Simulation summary

At the HSE06 level, BaCaHfO4 [Cmcm] shows a magnetic moment of 0.00 μB/formula unit.
At the r2SCAN level, Ga2Mn5Si [I4/mmm, tetragonal] (remark: the magnetic order is undecided) shows a magnetic moment of 6.71 μB/formula unit.
At the PBEsol level, RuFe4Si5 [Pmma, orthorhombic] shows a magnetic moment of 0.00 μB/formula unit.
At the HSEsol level, CsCl-type IrSc shows a magnetic moment of 0.00 μB/formula unit.
At the HSE06 level, Co4Ag [R-3m] (remark: another spin order may be lower) shows a magnetic moment of 7.63 μB/formula unit.
At the PBE level, ZrPbTl2S4 [C2/c, monoclinic] shows a magnetic moment of 0.00 μB/formula unit.
According to r2SCAN, RbB4CN3 [C2/c, monoclinic] has a magnetic moment of 0.00 μB/formula unit.
At the r2SCAN level, Al3Cr [I4/mmm, tetragonal] shows a magnetic moment of 0.00 μB/formula unit.
At the r2SCAN level, Sr2(CN2)Br2 [C2/m] shows a magnetic moment of 0.00 μB/formula unit.
At the r2SCAN level, InMg2BiO6 [R3, rhombohedral] shows a magnetic moment of 0.00 μB/formula unit.
According to PBE, Co3Ru [Pm-3m, cubic] has a magnetic moment of 3.59 μB/formula unit.
At the r2SCAN level, Sc5YN6 [C2/m, monoclinic] shows a magnetic moment of 0.00 μB/formula unit.
At the r2SCAN level, Bi2YCs3 [Ibam, orthorhombic] shows a magnetic moment of 0.00 μB/formula unit.
At the r²SCAN+rVV10 level, Ac6MnSi2S14 [P3] shows a magnetic moment of 5.00 μB/formula unit.
At the HSE06 level, ZnCdTe2 [I-42d, tetragonal] shows a magnetic moment of 0.00 μB/formula unit.
At the r2SCAN level, NiNb5Ge3 [P6_3/mcm, hexagonal] (remark: the magnetic order is undecided) shows a magnetic moment of 0.58 μB/formula unit.